Simulation summary

Ni₅Pt (space group P2/m, monoclinic) by optB86b-vdW (remark: another spin order may be lower) → magnetic moment 3.37 μB per formula unit
Ga₂OsLi (space group Fm3̄m, cubic) by r²SCAN → total spin moment per formula unit 0.00 μB
Co₅FeTi₄ (space group P4/mmm, tetragonal) by r²SCAN → magnetic moment per formula unit 8.36 μB
Mn₃H₂ (space group Cmcm, orthorhombic) by r²SCAN → total spin moment per formula unit 2.52 μB
Ag2SiS3 (space group P21/c) by PBEsol → net moment 0.00 μB/formula unit
Ta₃Mg₅N₈ (space group R3̄m, rhombohedral) by r2SCAN+rVV10 → total magnetic moment 0.00 μB per formula unit
CrSi₃P₃ (space group P2₁, monoclinic) by PBE → magnetic moment 0.00 μB per formula unit
Na7V2F11 (space group C2/m) by r2SCAN+U → total spin moment per formula unit 0.00 μB
MgAs₂O₆ (space group P3̄1m, trigonal) by r2SCAN+rVV10 → total spin moment 0.00 μB/formula unit
NpCl₄ (space group I4₁/amd, tetragonal) by sX-LDA → net magnetic moment 3.0 μB/formula unit
IrMnO₄ (space group P2₁, monoclinic) by BEEF-vdW (remark: doubtful; another spin order may be lower) → total spin moment 2.09 μB per formula unit
RuHfNaH₆ (space group I4̄, tetragonal) by r²SCAN → net moment 0.00 μB/formula unit
FeCo (space group Cmmm, orthorhombic) by PBEsol → magnetic moment 4.32 μB/formula unit
GeFe₂O₄ (space group I4₁/amd, tetragonal) by r²SCAN → net magnetic moment 0.00 μB/formula unit
Mn₂BaAs₂ (space group I4/mmm, tetragonal) by PBE0 (remark: in its own antiferromagnetic order) → total spin moment 0.00 μB per formula unit
CoCdMg₄O₆ (space group P3̄m1, trigonal) by PBEsol (remark: another spin order may be lower) → net moment per formula unit 3.0 μB
Rh₄Co₃SrO₁₂ (space group Im3̄, cubic) by r²SCAN (remark: another spin order may be lower) → net moment 2.72 μB/formula unit
AgKCO₃ (space group Ibca, orthorhombic) by r²SCAN → magnetic moment per formula unit 0.00 μB
filled skutterudite Co₄LaSb₁₂ by r²SCAN → magnetic moment 2.99 μB per formula unit
Li2MgBi (space group F-43m) by r²SCAN (remark: the magnetic order is undecided) → total spin moment 0.8 μB/formula unit
Pd₃Ca (space group P6₃/mmc, hexagonal) by r²SCAN → magnetic moment 0.00 μB per formula unit
Al₄Cu₃YO₁₂ (space group Im3̄, cubic) by r²SCAN → magnetic moment per formula unit 0.00 μB
CdSe₃I₂ (space group P3̄, trigonal) by r²SCAN → total spin moment 0.00 μB per formula unit
LiNaTe₂ (space group Pmma, orthorhombic) by r2SCAN+rVV10 → total magnetic moment per formula unit 0.00 μB